Calculated properties

Within HSE06 hybrid DFT, FeZnAl (space group Fmm2) (remark: another spin order may be lower) is found to have a total spin moment per formula unit of 1.87 μB.

Within HSE06 hybrid DFT, Hf5Zr7N16 (space group Amm2) is found to have a M_tot of 0.00 μB per formula unit.

Within r2SCAN meta-GGA, diboron trisulfide (B2S3) (space group P1, No. 1) is found to have a net moment per formula unit of 0.00 μB.

Within r2SCAN meta-GGA, BaNiO3-type barium titanium sulfide is found to have a total magnetic moment per formula unit of 0.00 μB.